La2IrPdP2O2 in P-4m2 by r²SCAN → total DOS at the Fermi energy calculated with SOC 0.41 per eV per atom